DFT results

Task: estimate the r2SCAN meta-GGA result for Zn$_{2}$LiBO$_{4}$ (I-42m).
Answer: largest principal effective mass of holes 3.15 m0, splitting between the top two valence bands at the VBM 0.14 eV, smallest splitting between the lowest and next conduction bands near the conduction band minimum 3.20 eV, minimum energy spacing between the highest and second-highest valence bands near the band edge 0.05 eV, energy separation between the CBM and the opposite-spin conduction band edge 0.00 eV and energy separation between the VBM and the opposite-spin valence band edge 0.00 eV